Calculated properties

[a learned potential, in random cells that it relaxed and DFT didn't] N2 Sr2 Y1 [P-3m1], pair: Sr Y: ordering energy by a learned potential, in cells that it relaxed and DFT didn't = 84 meV per atom
[a learned potential, in random cells that it relaxed and DFT didn't] Hf3 Os2 Ru1 [P-3m1], pair: Os Ru: ordering energy by a learned potential, in cells that it relaxed and DFT didn't = 1 meV per atom